Crystal & Functional & Unit-cell volume (Z = 4) [Å³] \\
\hline
rock-salt RbCl & PET-MAD-S 1.6 (machine-learned potential) & 289.3 \\